DFT results

RbAsO2 [Pbcm], at 300 K; r²SCAN; frequency below which heat is carried in 100 nm grains (50%) 55 cm-1; frequency below which heat is carried in 100 nm grains (90%) 477 cm-1
Cu2SiTe3 [Cc, #9], (021) surface plane, Te termination above Cu, Te and Si; r2SCAN+rVV10; work function 4.39 eV
hambergite (Be2(BO3)(OH)), free carriers (electrons); HSE06 with spin–orbit coupling; Seebeck coefficient at 300 K (doping 1e+18 per cm³) -418 μV/K; Seebeck coefficient at 300 K (doping 1e+19 per cm³) -224 μV/K; Seebeck coefficient at 300 K (doping 1e+20 per cm³) -68 μV/K
hexagonal antiperovskite Ba3SbN; r2SCAN+rVV10; energy above hull 0.0 meV/atom; cohesive energy 3.99 eV/atom; density 5.59 g/cm³; formation energy with spin-orbit coupling -1.133 eV/atom
Cs2TlMnBr6 [Fm-3m, #225]; r2SCAN+U+rVV10; mean Bader basin volume (Cs) 40.2 Å³; mean Bader basin volume (Tl) 24.1 Å³; mean Bader basin volume (Mn) 11.5 Å³; mean Bader basin volume (Br) 37.9 Å³
HfCo2Bi [P3, #143]; r2SCAN+rVV10 (remark: the magnetic order is undecided); magnetic moment 0.47 μB/atom
Fr3MnBr5 [I4/mcm, #140]; r2SCAN+U+rVV10; volume 40.2 Å³/atom
BaMnFeF7 [P2_1/c, #14]; HSE06; sizes of the largest moments within atomic spheres (Mn) 4.22 μB; sizes of the largest moments within atomic spheres (Fe) 4.08 μB; sizes of the largest moments within atomic spheres (F) 0.10 μB
SrCa2Au3 [Cmmm, #65]; r²SCAN; resistivity times mean free path along worst axis 11.1 ×10⁻¹⁶ Ω m²
BiCrSnO6 [P4_2nm, #102], for T = 300 K; r2SCAN+U; cubic forces at classical thermal displacements percent of harmonic 14; four phonon percent of heat carrying phonons scattering 4; tunnelling percent of conductivity 2
CsTbZnSe3 [Cmcm, #63], H interstitial defect (H_i), optimal growth conditions for forming the defect; r2SCAN+rVV10 with HSE06 band edges; formation energy with Fermi level in mid gap 2.02 eV
K4YNp3O12 [Im-3m, #229]; HSE06; calculated band gap 2.69 eV
CsSrCrS4 [P21/m]; r2SCAN+rVV10; magnetisation 0.061 T; spin polarisation at Fermi level 100 %
HfTaNbWSi2 [Amm2]; PET-MAD-S 1.6 (machine-learned potential); shear modulus (Hill average) 102.0 GPa; Young's modulus (Hill average) 257.6 GPa; highest zone-centre vibration of the computed cell 402.1 cm⁻¹; energy relative to the Cm order -0.210 meV/atom; Poisson's ratio (Hill average) 0.263; longitudinal speed of sound in a polycrystal 5.166 km/s
BaLuHO2 [P3_221, #154]; r²SCAN; volume 15.8 Å³/atom
PdPt4Zn5 [P4/mmm]; r²SCAN; reflectance (450 nm) 52 %; reflectance (550 nm) 57 %; reflectance (633 nm) 60 %; reflectance (650 nm) 60 %